Calculated properties

1. Ba<sub>3</sub>MoO<sub>6</sub> (R-3): DFT (r2SCAN) cell volume per atom 18 Å3/atom